tetragonal In$_2$AlSb$_3$ (I$\bar{4}$m2) by DFT (LDA) → average volume per atom 31.5 Å^3/atom
monoclinic RbMn$_2$CrO$_6$ (C2/m) by DFT-r2SCAN → D$_{calc}$ 4.76 g/cc, ΔE vs. competing phases -3 meV atom⁻¹, atomization energy per atom 4.94 eV per atom
trigonal Os$_9$Cu (P$\bar{3}$m1) by DFT-PBE → magnetic moment per atom 0.00 μ_B/atom
2H-CuYO$_2$ (P6$_3$/mmc) by r²SCANh → computed smallest direct gap 4.011 eV
burnt lime by DFT-r2SCAN → self-trapping energy E$_{ST}$ of a hole 0.18 eV, self-trapped hole level depth 1.09 eV
trigonal AlB$_2$N$_2$P (P3m1) by DFT-r2SCAN → lattice parameter a 2.987 angstrom, lattice parameter c 7.422 angstrom, D$_{calc}$ 3.115 g/cc, mean nearest-neighbour (NN) spacing 1.654 angstrom
orthorhombic LiBaPbSn (Cmcm) by DFT-PBEsol → resistivity of a square wire of width 8 nm at 300 K 44.7 μΩ cm
trigonal CdMg$_3$S$_2$Se$_2$ (P3m1) by DFT-PBEsol → m$_h$* (harmonic average over directions) 0.545 mₑ